First-principles data

Ta5NbC6 (C2/m, monoclinic) / r²SCAN / volume of the conventional unit cell (24 atoms) 267.1 Å³ / volume per atom 11.13 Å³
L12 TiAl3 (Pm-3m) / PET-OMAD-S (machine-learned potential) / volume of the conventional unit cell (Z = 1) 61.58 Å³ / volume per atom 15.39 Å³
PbTe (P63/mmc, hexagonal) / PET-OMAD-S (machine-learned potential) / volume of the conventional unit cell (4 atoms) 135.9 Å³ / volume per atom 33.98 Å³
antifluorite Mg2Sn / GGA-PBEsol / volume of the conventional unit cell 306.4 Å³ / number of formula units Z 4
half-Heusler CePdBi / PET-OMat-S (machine-learned potential) / volume of the conventional unit cell (12 atoms) 323.3 Å³
K2BiNbO6 (Amm2) / r²SCAN / volume of the conventional unit cell 276.6 Å³ / number of formula units Z 2 / volume per atom 13.83 Å³
Ca5Fe3O12 (P-1, triclinic) / r²SCAN+U / volume of the conventional unit cell (20 atoms) 231.2 Å³
GaSc3N4 (P-43m, cubic) / PET-OMAD-S (machine-learned potential) / volume of the conventional unit cell 107.7 Å³ / number of formula units Z 1
MgLaAuGa (F-43m, cubic) / PET-OMat-S (machine-learned potential) / volume of the conventional unit cell (16 atoms) 369.0 Å³ / volume per atom 23.06 Å³
ordered Cd0.2Hg0.2Zn0.6Te (Cm, monoclinic) / GGA-PBEsol / volume of the conventional unit cell 607.0 Å³ / number of atoms in the cell 20
Cd2CoO4 (Fd-3m, cubic) / r²SCAN+U / volume of the conventional unit cell (56 atoms) 708.4 Å³ / volume per atom 12.65 Å³
SrTa2O6 (P4/mmm) / MACE-MPA-0 (machine-learned potential) / volume of the conventional unit cell 126.9 Å³ / number of formula units Z 1
gurimite (Ba3V2O8) / r²SCAN / volume of the conventional unit cell (hexagonal axes) 620.1 Å³ / number of formula units Z 3
ZnO (P63/mmc, hexagonal) / PBE+D3(BJ) / volume of the conventional unit cell (Z = 2) 56.94 Å³ / volume per atom 14.23 Å³
L12-ordered CoPt3 / MEAM (force field) / volume of the conventional unit cell (Z = 1) 57.36 Å³
L12 TaRh3 (Pm-3m) / PET-OMAD-S (machine-learned potential) / volume of the conventional unit cell 56.77 Å³ / number of formula units Z 1 / volume per atom 14.19 Å³
NiSi2 (Pnnm) / N12 / volume of the conventional unit cell (6 atoms) 76.57 Å³
CoPd (R-3m) / PET-OMat-S (machine-learned potential) / volume of the conventional unit cell (hexagonal axes, 6 atoms) 80.17 Å³
Pt4CuSb3 (P6/mmm, hexagonal) / r²SCAN+rVV10 / volume of the conventional unit cell (24 atoms) 483.8 Å³ / volume per atom 20.16 Å³
high cristobalite (SiO2) / PET-MAD-S 1.6+D3(BJ) (machine-learned potential) / volume of the conventional unit cell 404.0 Å³ / number of formula units Z 8
CdIn4Bi4S (R3m, rhombohedral) / r²SCAN+rVV10 / volume of the conventional unit cell (hexagonal axes) 1059 Å³ / number of atoms in the cell 30
Co3Ir7 (C2/m, monoclinic) / r²SCAN / volume of the conventional unit cell (20 atoms) 267.2 Å³
Nb6RhPt (Pm-3, cubic) / r²SCAN / volume of the conventional unit cell 137.4 Å³ / number of formula units Z 1
Cs2CuNbSe4 (Fddd, orthorhombic) / LAK / volume of the conventional unit cell (64 atoms) 2246 Å³
Rh2CoGe (I4/mmm, tetragonal) / GGA-PBEsol / volume of the conventional unit cell 102.6 Å³ / number of atoms in the cell 8
NaInSeTe (R3m) / PET-OMat-S (machine-learned potential) / volume of the conventional unit cell (hexagonal axes) 436.3 Å³ / number of formula units Z 3
YWO4 (Cmmm, orthorhombic) / HSE / volume of the conventional unit cell 154.7 Å³ / number of atoms in the cell 12
Ba3SiO (Pnma) / r²SCAN / volume of the conventional unit cell (Z = 4) 618.2 Å³ / volume per atom 30.91 Å³
Ti2HfZrRh12 (I4/mmm) / PET-OMat-S (machine-learned potential) / volume of the conventional unit cell 474.3 Å³ / number of formula units Z 2
ordered CuTlS0.5Te1.5 (C2, monoclinic) / r²SCAN / volume of the conventional unit cell 463.4 Å³ / number of atoms in the cell 16 / volume per atom 28.96 Å³
CdAlGaS4 (C2) / GGA-PBEsol / volume of the conventional unit cell 309.1 Å³ / number of formula units Z 2
chalcopyrite CdSiP2 / r²SCAN+rVV10 / volume of the conventional unit cell (Z = 4) 336.8 Å³ / volume per atom 21.05 Å³